DFT results

Cr2O3(PO4) (#4); r2SCAN+U; net magnetization: 0.30 μB per atom
MnFe5Al6 (#65), (132)-oriented surface; r2SCAN meta-GGA; E_vac − EF: 4.70 eV
SrS3 (Aea2), on the lattice of BaS3; HSE06 hybrid DFT; calculated minimum direct band gap: 2.299 eV
Ca2PdIn (#160); r2SCAN+rVV10; ωp: 3.54 eV; Fermi velocity vF (rms): 4.14 ×10⁵ m/s; ρ0 × λ: 18.5 ×10⁻¹⁶ Ω m²; plasma frequency along the direction where it is lowest: 1.95 eV; Drude plasma energy (maximum over directions): 4.10 eV; figure of merit ρλ along the optimal transport axis: 14.7 ×10⁻¹⁶ Ω m²
Cr2Nb5O4 (I4/mmm), double counting: following, bands: r2scan, kelvin: 600; r2SCAN+DMFT at 600 K; spectral weight on magnetic ions normalised to the total at the poorer edge of the DMFT energy gap, assigned 0 if there is no gap or a broad band sets it: 0.00 %
NaIn2Bi (Cmcm); r2SCAN+rVV10; G-modulus: 7.2 GPa; Young's modulus: 20 GPa
BaMnP2O7 (#2), (01-1)-oriented surface, O termination above O and Ba, from the bulk band edges; r2SCAN+U; E_vac − E_VBM: 5.35 eV
Sc3RuSi3 (#62), V_Si^0 defect, Si-rich chemical potential, lattice site 4c, frac. coords. [0.34, 0.25, 0.75]; r2SCAN meta-GGA; formation energy before relaxation: 3.11 eV; variation of the total magnetic moment: 0.0 Bohr magnetons
Cu2InAlSe4 (#121); HSE06 hybrid DFT; calculated band gap: 1.18 eV
SrSe3 (P-421m); r2SCAN+rVV10; mean net atomic charge of Sr from Bader analysis: 1.53 e; mean net atomic charge of Se from Bader analysis: -0.51 e
Mn3Cr3Sn2O16 (#8); r2SCAN+U; elastic constant C44: 49.2 GPa; elastic constant C55: 52.3 GPa; elastic constant C66: 81.4 GPa; elastic constant C15: -2.9 GPa; elastic constant C25: 2.5 GPa; elastic constant C35: 0.5 GPa
Rb2PtS2 (#71); r2SCAN+rVV10; formation enthalpy: -1.10 eV per atom